Calculated properties

When AuKS in Cmcm is calculated with r2SCAN meta-GGA, the density ρ is 5.38 g/cm3, the signed distance to the hull of all other phases (positive above) is -20 meV per atom and the atomization energy per atom is 3.29 eV atom⁻¹.